Within DFT-HSE06, Bi2CoFeO6 in P4mm is found to have a computed band gap of 2.7 eV.